DFT results

crystal	symmetry	case	functional	result
trigonal Cd2MgSTe2	P3m1	substitutional vanadium impurity at the cadmium site (next to 3 S and 1 Te), 1 in 8	DFT-HSE06	total magnetic moment per cell 2.999 μ_B; maximum local spin moment 2.546 μ_B
cubic AlCu2Mg3	Fd-3m	-	DFT-r2SCAN	shear modulus 49.8 GPa; Young modulus 122 GPa; Poisson's coefficient ν 0.22; density ρ 3.80 g/cm³; modulus of hydrostatic compression 73.0 GPa; universal anisotropy index A^U 0.15